Rb2TlHoF6 in I4/m by r2SCAN meta-GGA => effective mass of conduction electrons within the a–b plane 1.8 mₑ, electron effective mass along [001] 0.89 mₑ
TlF₄ in C2/m by r²SCAN+rVV10 => electron effective mass m_e* at 15° from c 1.1 mₑ, electron effective mass perpendicular to that direction 0.64 mₑ